cubic TbMgCo4 in F-43m by DFT-r2SCAN => colour CIELAB (L*) 83, colour CIELAB (a*) 1, colour CIELAB (b*) 6, colour CIELAB (C*) 7
cubic NbFe4Co in F-43m by DFT-r2SCAN (remark: doubtful) => volume 12.6 Å³/atom
orthorhombic Li6Sr3Ta2O11 in Pmma by DFT-r2SCAN => electronic permittivity 3.46, ionic permittivity 10.4, refractive index 1.86, birefringence 0.033, reflectance below the gap 0.090, electronic polarisability 27.5 Å³ per formula unit
cubic Ca3AsCl3 in Pm-3m, C_As center by r²SCAN+rVV10 with HSE06 band edges => emission width at 300 K (electron capture at charge 0) 0.46 eV